Computed values

According to SevenNet-l3i5 (machine-learned potential), cubic Mn$_8$CN [Fm-3m] has a polycrystalline longitudinal sound velocity of 5.637 km s⁻¹, a polycrystalline transverse sound velocity of 3.176 km s⁻¹ and a Debye temperature from elastic constants of 473.9 K.
According to GGA-PBEsol, tetragonal Ga$_4$Ni$_3$CoGe$_4$ [I-42m] has a polycrystalline longitudinal sound velocity of 5.062 km s⁻¹, a polycrystalline transverse sound velocity of 2.753 km s⁻¹ and a Debye temperature from elastic constants of 377.3 K.
At the HISS level, monoclinic V$_2$Zn$_2$MgO$_8$ [C2/m] shows a polycrystalline longitudinal sound velocity of 6.944 km s⁻¹, a polycrystalline transverse sound velocity of 3.673 km s⁻¹ and a Debye temperature from elastic constants of 550.9 K.
According to GGA-PBEsol, tetragonal CdZnMg$_2$O$_4$ [I-4] has a polycrystalline longitudinal sound velocity of 5.964 km s⁻¹, a polycrystalline transverse sound velocity of 2.729 km s⁻¹ and a Debye temperature from elastic constants of 391.6 K.
According to GGA-PBEsol, monoclinic Al$_4$InP$_2$Sb$_3$ [Cm] has a polycrystalline longitudinal sound velocity of 4.996 km s⁻¹, a polycrystalline transverse sound velocity of 2.763 km s⁻¹ and a Debye temperature from elastic constants of 309.0 K.
At the SevenNet-0 (machine-learned potential) level, W6GeSi [Pm-3] shows a polycrystalline longitudinal sound velocity of 4.911 km s⁻¹, a polycrystalline transverse sound velocity of 2.239 km s⁻¹ and a Debye temperature from elastic constants of 301.7 K.